DFT results

Crystal & Space group & Functional & Other spins edge below the valence band top [eV] & Other spins edge above the conduction band bottom [eV] \\
\hline
monoclinic HgPuRbTe₃ & P2₁/m, #11 & r2SCAN+rVV10 & 0.67 & 0.12 \\
triclinic As₂Co₂O₅ & P1̄, #2 & r2SCAN+U & 0.07 & 0.26 \\